Calculated properties

According to HSE06, Ni2PbO4 (Fd-3m) (remark: another spin order may be lower) has a net moment per formula unit of 4.00 μB.
According to r2SCAN, CoTeO3 (Pnma) (remark: other calculations of this phase find no net moment) has a net moment per formula unit of 3.0 μB.